Computed values

With PBE+U, we obtain for KCoF4 [Amm2] a conventional cell volume of 564.8 Å³ and a number of atoms in the cell of 36.
Calculations on rhombohedral ZrTiN₂ [R3̄m, No. 166] with DFT-r2SCAN yield a conventional cell volume (hexagonal axes, 24 atoms) of 258.7 Å³ and a volume per atom of 10.78 Å³.
With AM05, we obtain for rhombohedral MoAl₄ [R3̄m, No. 166] a conventional cell volume (hexagonal axes) of 236.7 Å³ and a number of formula units Z of 3.
With r²SCAN-L, we obtain for trigonal AlGa₂N₂P [P3m1, No. 156] a conventional cell volume of 82.35 Å³ and a number of atoms in the cell of 6.
Calculations on trigonal Ga₃AsSb₂ [P3m1, No. 156] with DFT-PBEsol yield a conventional cell volume of 318.7 Å³, a number of formula units Z of 2 and a volume per atom of 26.56 Å³.
With PET-OMAD-S (machine-learned potential), we obtain for cubic SnO₂ [Fd3̄m, No. 227] a conventional cell volume of 689.0 Å³ and a number of formula units Z of 8.
With rVV10, we obtain for rutile MgF₂ a conventional cell volume (6 atoms) of 67.14 Å³ and a volume per atom of 11.19 Å³.
Calculations on Mo3WO12 [Cm] with vdW-DF yield a conventional cell volume of 473.4 Å³ and a number of atoms in the cell of 32.